Calculated properties

1. Cs2Ac2Ti3O10 in #139: DFT-r2SCAN Ti 3d PDOS per atom integrated over occupied states 2.0, centre of gravity of the occupied Ti 3d states with respect to the top of the valence band -2.72 eV, O 2p PDOS per atom integrated over occupied states 4.9, centre of gravity of the occupied O 2p states with respect to the top of the valence band -1.85 eV
2. CaYPdGa in #216: DFT-r2SCAN Ga 4p PDOS per atom integrated over occupied states 2.7, centroid of the occupied Ga 4p PDOS (EF = 0) -1.62 eV